Computed values

Ni4Ti3Sb4(001) surface [I-42m], terminated by TiSb2 over 2 Ni by DFT (r2SCAN) → work function φ 4.46 eV
InBiSe3 [R3m], hydrogen in an interstitial position, in the growth that favours it most by r2SCAN+rVV10 with HSE06 band edges → formation energy in the +1 charge state with the Fermi level at the valence band maximum 0.50 eV, formation energy in the 0 charge state with the Fermi level at the valence band maximum 1.72 eV, formation energy in the -1 charge state with the Fermi level at the valence band maximum 3.23 eV
Al2Ag4TiSc [P4/mmm] by DFT (r2SCAN) → reflectance at 450 nm 41 %, reflectance at 550 nm 43 %, reflectance at 633 nm 41 %, reflectance at 650 nm 42 %
PuInCaCl6 [P-31c] by r2SCAN+U → Vzz at the Ca nucleus 0.45 ×10²¹ V/m², calcium electric field gradient (EFG) asymmetry parameter 0.27, size of the Ca NMR quadrupolar coupling CQ 0.447 MHz, highest zero-field quadrupole resonance frequency of the Ca nuclei 0.095 MHz, Vzz at the In nucleus -0.192 ×10²¹ V/m², indium electric field gradient (EFG) asymmetry parameter 0.43